Calculated properties

Calculations on TaNb₂Mo₂Si₁₀ (space group Fmmm) with PBEsol yield a unit-cell volume of 838.4 Å³ and a number of atoms in the cell of 60.
With optB86b-vdW, we obtain for BaLa₂ZrO₆ (space group R3) a unit-cell volume (hexagonal axes, 30 atoms) of 505.1 Å³ and a volume per atom of 16.84 Å³.
With r2SCAN, we obtain for Sr3Pd2P3 (space group Cmcm) a unit-cell volume (Z = 4) of 727.7 Å³.
With r2SCAN, we obtain for YSc₂Ga₂N₅ (space group R3̄m) a unit-cell volume (hexagonal axes) of 335.8 Å³, a number of formula units Z of 3 and a volume per atom of 11.19 Å³.